Calculated properties

At the r2SCAN+rVV10 level, LuSeBr [Pmmn] shows a convex hull distance ΔE_hull of 0.0 meV atom⁻¹, an energy of cohesion of 5.01 eV/atom and a crystallographic density D_x of 6.37 g cm⁻³.
At the HSE06+D3 level, 3C-GaP shows a computed direct band gap of 3.03 eV, a crystallographic density D_x of 4.24 g cm⁻³ and a signed distance to the hull of all other phases (positive above) of -406 meV atom⁻¹. In the lab, it shows a smallest direct gap of 2.77 eV (E0 transition) and a density of 4138 kg/m³ (zincblende, 298 K).
According to LDA, B2 RuAl [Pm-3m] has a stiffness matrix element C33 of 359 GPa, a stiffness matrix element C44 of 139 GPa and a stiffness matrix element C66 of 139 GPa.
At the r2SCAN+rVV10 level, C₁₈H₁₄Cl₂CoN₂ [P2/c] shows a convex hull distance ΔE_hull of 187 meV atom⁻¹, an energy of cohesion of 5.19 eV/atom and a crystallographic density D_x of 1.71 g cm⁻³.
According to r²SCAN, Ga1 La1 Si1 [P3m1] has a La 5d PDOS per atom integrated over occupied states of 2.2, a centroid of the occupied La 5d PDOS (E_F = 0) of -2.38 eV, a La 4f PDOS per atom integrated over occupied states of 0.1, a centroid of the occupied La 4f PDOS (E_F = 0) of -1.98 eV, a Ga 4s PDOS per atom integrated over occupied states of 1.0 and a centroid of the occupied Ga 4s PDOS (E_F = 0) of -7.68 eV.
At the PET-OMat-S (machine-learned potential) level, MnFe2B [I-4] shows a K_0 of 175 GPa.
According to r2SCAN+U, Cr1 In1 Mn1 O4 [Imma] has an averaged Mn self-IFC of 149 N/m, an averaged In self-IFC of 306 N/m, an averaged Cr self-IFC of 338 N/m and an averaged O self-IFC of 200 N/m.
At the r²SCAN level, PrLuO₃ perovskite shows an electron DOS effective mass of 3.6 m₀, an effective DOS N_c (T = 300 K) of 1.7e+20 cm^-3, a gap to the next-higher conduction band of 0.00 eV, a hole effective mass of 2.1 m₀, a m_dh* of 3.4 m₀ and a hole effective density of states (Nv) at room temperature of 1.6e+20 cm^-3.
According to HSE06, Cs1 N1 O3 [Pmmn] has a computed band-gap energy of 5.23 eV.
At the r²SCAN level, Zr2Pd3Zn2 [C2/m] shows a Zn quadrupolar coupling constant C_Q (absolute value) of 11.5 MHz and a highest-frequency Zn NQR line of 3.44 MHz.
At the r2SCAN+D3(BJ)-ATM level, a sheet of ZrP2O6F2 [P-3m1] (3 layers) shows an energy of cleavage of 0.24 J m⁻².
According to r2SCAN+rVV10, P63mc AlN(0001)A on P21/m V2O5(001) has a work of separation of 1.99 J m⁻², a shortest interatomic distance across the interface of 1.28 Å and an interfacial dipole shift of -1.60 eV.
According to r2SCAN + spin-orbit coupling, holes in ordered CdSnSb₀.₅P₁.₅ [C2] (remark: The undoped crystal's own electrons and holes change the coefficient by 10 μV/K or more up to 10¹⁸ per cm³ at 600 K and up to 10¹⁹ at 900 K, and the second set's often at heavier doping and lower temperature too. Those values, of which some even have their sign reversed, hang on the gap, and on giving electrons and holes the same relaxation time. r2SCAN usually makes a gap too narrow. HSE06 gives these bands a gap of 0.79 eV) has a maximum PF/τ at room temperature of 9.8 ×10¹⁰ W/(m K² s), a maximum PF/τ at 600 K of 33 ×10¹⁰ W/(m K² s) and a maximum PF/τ at 900 K of 58 ×10¹⁰ W/(m K² s).
At the r²SCAN level, Au2 Fe1 [I4/mmm] shows a DOS at the Fermi level (SOC included) of 0.58 per eV per atom.
At the r²SCAN level, As1 Ga1 S4 [I4̄] shows a static dielectric constant of 8.2.
According to r²SCAN, HfP2S6 [Fdd2] has a formation enthalpy of -0.80 eV/atom.
According to a hydrogen-like model (on r2SCAN's band mass), substitutional germanium on the lanthanum site (GeLa) in Ag5 F8 La1 [I4̄m2] (remark: a hydrogen-like estimate) has a donor ionization energy of 0.07 eV and an ionisation energy of the defect's deepest level with respect to the closer band edge of 0.07 eV.
At the r2SCAN+DMFT at 600 K with a fixed double counting, paramagnetic level, Ti3Si2 [P4/mbm] shows a charge gap of the paramagnetic DMFT solution of 0.0 eV, a m*/m_DFT from DMFT of 1.20, a largest instantaneous local magnetic moment along one axis from DMFT of 1.63 μB and a maximum persistent local magnetic moment along one axis in the paramagnetic state (DMFT) of 0.20 μB.
According to r²SCAN, a neutral silicon vacancy defect (VSi) in Ca1 Pt1 Si1 [P2₁/c] (Si-rich regime) has an energy of formation with atoms fixed at their unrelaxed positions of 2.96 eV and a ΔM_net of 0.0 μB.
At the r²SCAN level, the Pd1 Si2 Y1 (210) surface [Pnma] (top layer Pd, then Si) shows a scalar surface stress ½ Tr f (positive if tensile) of 1.1 N/m.
At the r²SCAN level, K1 S1 Sc1 Se1 [R3m] shows a phonon contribution to the Helmholtz free energy (T = 50 K) of 31 meV atom⁻¹, a phonon contribution to the Helmholtz free energy (T = 100 K) of 28 meV atom⁻¹, a phonon contribution to the Helmholtz free energy (T = 200 K) of 10 meV atom⁻¹, a phonon contribution to the Helmholtz free energy (T = 298 K) of -19 meV atom⁻¹, a phonon contribution to the Helmholtz free energy (T = 600 K) of -150 meV atom⁻¹ and a phonon contribution to the Helmholtz free energy (T = 1000 K) of -383 meV atom⁻¹.
At the r2SCAN+rVV10 level, the cubic PrN(100)/cubic GeTe(100) interface shows a work of separation of 0.92 J m⁻², a shortest interatomic distance across the interface of 1.86 Å and an interfacial dipole shift of -1.43 eV.
At the r²SCAN level, Ca2Cu3GaAl4 [P-4m2] shows an interband part of Im ε(ω) at a photon energy of 3 eV of 10 and an interband part of Im ε(ω) at a photon energy of 5 eV of 5.2.
According to r2SCAN+rVV10, Sb1 Si1 Te3 [R3̄] (at T = 300 K) has an a-axis κ_ph within one 100 nm crystallite of 1.9 W m-1 K-1, a phonon thermal conductivity in the b direction inside one 100 nm grain of 1.9 W m-1 K-1 and a κ_L along c in a single 100 nm grain of 0.44 W m-1 K-1.